compound & space group & functional & result \\
\hline
YCo$_{2}$Si$_{2}$ & #139 & GGA-PBEsol & conventional cell volume 142.7 Å³; number of formula units Z 2; volume per atom 14.27 Å³ \\
Ga4N3P & R3m & r²SCAN & conventional cell volume (hexagonal axes) 320.0 Å³; number of atoms in the cell 24 \\
Pb4C3Ge & P-43m & MACE-MPA-0 (machine-learned potential) & unit-cell volume 176.9 Å³; number of formula units Z 1 \\
CsBiScF$_{7}$ & #63 & HSE & cell volume (40 atoms) 694.8 Å³; volume per atom 17.37 Å³ \\
PtAg$_{3}$ & #12 & HSE & unit cell volume (Z = 2) 134.7 Å³; volume per atom 16.84 Å³ \\
WMoSi4 & P4/mmm & GGA-PBE & unit cell volume 81.96 Å³; number of formula units Z 1 \\
Tl2LiInCl6 & P-3m1 & DFT-LDA & conventional cell volume 235.8 Å³; number of formula units Z 1 \\
InAl3P2As2 & Pmm2 & GGA-PBE & cell volume 187.8 Å³; number of formula units Z 1 \\
NiSiF6·6H2O & R-3, #148 & r2SCAN+U+rVV10 & unit cell volume (hexagonal axes, Z = 3) 663.8 Å³ \\
Rb$_{2}$SO$_{2}$F$_{4}$ & #139 & r²SCAN & unit-cell volume (18 atoms) 298.5 Å³ \\
BaCaAl4Se4Te4 & C222 & GGA-PBEsol & volume of the unit cell 829.6 Å³; number of formula units Z 2; volume per atom 29.63 Å³ \\
ErHfZnSi$_{2}$ & #59 & r²SCAN & volume of the conventional unit cell (40 atoms) 717.2 Å³ \\
Bi$_{3}$Cu$_{4}$InW$_{8}$O$_{32}$ & #2 & r²SCAN & unit cell volume (Z = 1) 622.1 Å³; volume per atom 12.96 Å³ \\
BaZn2Sn2O7 & I4/mmm & r²SCAN & volume of the unit cell (Z = 2) 298.6 Å³ \\
Na2MgSi & P63/mmc & r²SCAN & unit cell volume 188.2 Å³; number of formula units Z 2 \\
LiNiPdF$_{6}$ & #102 & r²SCAN & volume of the conventional unit cell 201.6 Å³; number of formula units Z 2 \\
Nb$_{2}$CoIr$_{9}$ & #123 & r²SCAN & volume of the unit cell 173.4 Å³; number of atoms in the cell 12; volume per atom 14.45 Å³ \\
ordered Pd$_{2}$Ge$_{0.5}$Sn$_{0.5}$ & #187 & rSCAN & unit cell volume 95.05 Å³; number of atoms in the cell 6; volume per atom 15.84 Å³ \\
CsTi2Cl7 & P21/m & r²SCAN & cell volume V (20 atoms) 553.2 Å³; volume per atom 27.66 Å³ \\
Hf$_{3}$C$_{2}$O & #164 & r²SCAN & volume of the unit cell (Z = 1) 74.24 Å³; volume per atom 12.37 Å³ \\
Ba$_{4}$PtSe$_{3}$ & #166 & r2SCAN+rVV10 & volume of the unit cell (hexagonal axes, Z = 3) 841.0 Å³; volume per atom 35.04 Å³ \\
rock-salt RbCl & #225 & r²SCAN & cell volume (8 atoms) 289.4 Å³ \\
In4AlP2As3 & Cm & GGA-PBEsol & unit cell volume 517.2 Å³; number of atoms in the cell 20; volume per atom 25.86 Å³ \\
TaNbV & #74 & PET-OMAD-S (machine-learned potential) & cell volume V (12 atoms) 195.7 Å³ \\